Calculated properties

RbMgCoCl5 [#15]
functional: HSE06 hybrid DFT
maximum absolute site-projected moment within Co spheres: 2.61 μ_B